tetragonal Ac₂NiCoO₆ in P4/mmm by r²SCAN => conventional cell volume 118.5 Å³, number of formula units Z 1
orthorhombic Cu₂CdSnSe₄ in Ama2 by PET-OMAD-S (machine-learned potential) => unit cell volume (32 atoms) 769.3 Å³
monoclinic TiTeO₅ in P2₁/c by r²SCAN => volume of the unit cell (28 atoms) 310.8 Å³
monoclinic TiNiAl₄ in P2/c by PBEsol => unit cell volume (Z = 2) 173.5 Å³, volume per atom 14.46 Å³
Mn2PdNi6 in C2/m by r²SCAN => cell volume V (Z = 2) 212.2 Å³
triclinic Al₂O₂(TeO₃) in P1̄ by r²SCAN => unit cell volume 186.7 Å³, number of atoms in the cell 16
orthorhombic MgWO₄ in Cmcm by SevenNet-0 (machine-learned potential) => unit cell volume (24 atoms) 336.2 Å³
hexagonal YCu₃Al₂ in P6/mmm by r²SCAN => cell volume V 94.26 Å³, number of formula units Z 1